Simulation summary

compound	symmetry	method	remark	result
cubic Ca6AlSnO2	Fm-3m	SOGGA	-	unit cell volume 872.4 Å³; number of atoms in the cell 40; volume per atom 21.81 Å³
monoclinic AgAuO2	P21/c	HSE06	-	conventional cell volume (8 atoms) 118.2 Å³
tetragonal KGaPbS4	I-4	SevenNet-l3i5 (machine-learned potential)	-	volume of the conventional unit cell (Z = 2) 447.4 Å³
PdZn	R-3m	vdW-DF-cx	-	unit cell volume (hexagonal axes, Z = 3) 84.89 Å³
rhombohedral Ga3Al2As5	R3m	PBE	-	unit cell volume (hexagonal axes, 30 atoms) 708.7 Å³; volume per atom 23.62 Å³
cubic lead difluoride	Fm-3m	PBEsol	-	volume of the conventional unit cell (Z = 4) 204.6 Å³
hexagonal NbFeB	P-62m	PBEsol	-	cell volume V 96.56 Å³; number of formula units Z 3
orthorhombic Cu2SnSiO6	Pmm2	HISS	not the ground state	volume of the conventional unit cell 125.8 Å³; number of atoms in the cell 10
Li3YBi2	P-3m1	r2SCAN+rVV10	-	cell volume V (6 atoms) 134.3 Å³
cubic Mo6AlPt	Pm-3	EAM (force field)	-	cell volume V (8 atoms) 129.8 Å³
monoclinic Na2B4O6(C2O4)	Pm	r2SCAN	-	volume of the conventional unit cell 273.6 Å³; number of formula units Z 1
rhombohedral HfTe	R-3m	r2SCAN+rVV10	-	unit cell volume (hexagonal axes) 322.0 Å³; number of formula units Z 6; volume per atom 26.83 Å³
rhombohedral Mg3ZnGe8	R-3m	vdW-DF2	-	cell volume (hexagonal axes) 850.2 Å³; number of formula units Z 3; volume per atom 23.62 Å³
rhombohedral Zr2B	R-3m	PET-OMAD-S (machine-learned potential)	-	cell volume (hexagonal axes) 296.9 Å³; number of formula units Z 6
orthorhombic BaSr4Ti8Sn3O24	Pmm2	r2SCAN	-	cell volume V (Z = 1) 530.0 Å³
Si3C4	C2/m	PET-OMAD-S (machine-learned potential)	-	unit cell volume 277.6 Å³; number of atoms in the cell 28; volume per atom 9.914 Å³